DFT results

| compound | symmetry | system | theory | remark | result |
|---|---|---|---|---|---|
| Bi1 Na1 O3 Pb1 | #11 | - | r2SCAN+rVV10 | - | electron effective mass 0.80 m0 |
| Cu2 Ni15 Sc2 | #166 | - | DFT (r2SCAN) | - | electric field gradient V_zz at Sc 2.15 ×10²¹ V/m²; EFG asymmetry parameter η at the Sc site 0.00; magnitude of e²qQ/h at the Sc site 11.4 MHz; Sc NQR frequency ν_NQR (highest line) 2.45 MHz; electric field gradient V_zz at Cu 2.18 ×10²¹ V/m²; EFG asymmetry parameter η at the Cu site 0.00 |
| Hg4BeS4Se | R3m | - | DFT (PBEsol) | - | min. optical phonon freq. at Γ (imag. as negative) 19.92 cm-1 |
| Ir2 Si1 Ta1 | #63 | Mössbauer signal from 193Ir nuclei | DFT (r2SCAN) | - | Ir isomer shift relative to Ir metal 0.20 mm/s |
| As1 Nb1 Zr1 | #139 | on the lattice of ZrNbSb | DFT (r2SCAN) | - | min. optical phonon freq. at Γ (imag. as negative) 90.55 cm-1 |
| LaCuGa3 | I4mm | - | DFT (r2SCAN) | - | L* value 81; a* (CIELAB colour) 0.00; CIELAB yellow-blue coordinate b* 4; chroma C* 4 |
| O16 Sr2 Ti7 | #148 | - | DFT (r2SCAN) | - | elastic stiffness constant C11 305 GPa; elastic stiffness constant C12 163 GPa; elastic stiffness constant C13 139 GPa; elastic stiffness constant C33 378 GPa; elastic stiffness constant C44 119 GPa; elastic stiffness constant C14 2.8 GPa |
| Rb2LaPaTe4 | P2/m | - | hybrid DFT (HSE06) | - | computed VBM–CBM gap 0.0 eV |
| Na1 O2 Pr1 | #141 | Pr vacancy (V_Pr), in the growth that favours it most | r2SCAN with HSE06 band edges | - | defect formation energy at the valence band maximum (q = +1) 4.29 eV; defect formation energy at the valence band maximum (q = -1) 5.66 eV; defect formation energy at the valence band maximum (q = -2) 6.87 eV; defect formation energy at the valence band maximum (q = -3) 8.85 eV |
| SrCa2N2 | P-3m1 | - | DFT (PBEsol) | - | min. optical phonon freq. at Γ (imag. as negative) 81.52 cm-1; direction-averaged optical dielectric constant 6.177; n_avg (long-wavelength limit, mean over directions) 2.485 |
| Ba1 Fe1 O6 Sb1 | #149 | no spin | SCAN | doubtful: it includes the strain energy of another functional's geometry | E − E_FM (reference started ferromagnetic) 1759 meV per Fe atom |
| AgPd2S3 | P-3m1 | - | DFT (r2SCAN) | - | ratio of bulk modulus to shear modulus 3.08; v_l 3.93 km/s; speed of sound (transverse waves) 1.87 km/s; mean acoustic wave velocity 2.10 km/s; Θ_D 237 K; amorphous limit of the lattice thermal conductivity 0.61 W m-1 K-1 |
| As1 La2 Ni2 Si1 | #187 | - | hybrid DFT (HSE06) | - | mean atomic volume 21 Å³/atom |
| PbCuCmSe3 | Cmcm | - | hybrid DFT (HSE06) | - | computed VBM–CBM gap 2.0 eV |
| Cu1 Ni2 Zn8 | #12 | - | DFT (r2SCAN) | - | average Bader charge of Ni -0.31 e; average Bader charge of Cu -0.22 e; average Bader charge of Zn 0.11 e |
| Hf1 Se8 Sn3 | #2 | S-on-Se substitution (S_Se) (site 1 of 4), 1 in 16 | DFT-LDA | doubtful: it includes the strain energy of another functional's geometry | substitutional energy -0.5 eV |